Computed values

We ran DFT (r2SCAN) on Na<sub>2</sub>LiBa<sub>3</sub>SbBi<sub>2</sub> (Amm2, #38) and found that its unit cell volume is 644.4 Å³ and its number of atoms in the cell is 18.
We ran DFT (r2SCAN) on Hf<sub>2</sub>ReCo<sub>3</sub> (P6<sub>3</sub>/mmc, #194) and found that its unit cell volume is 173.4 Å³ and its number of atoms in the cell is 12.